{"formula": "Mo3Ge2", "sg": "Cmme, No. 67", "xc": "r2SCAN", "density ρ [g cm⁻³]": 9.50, "energy relative to competing phases [meV/atom]": 101, "E_coh per atom [eV atom⁻¹]": 4.98, "density of states at the Fermi level [per eV per atom]": 0.59}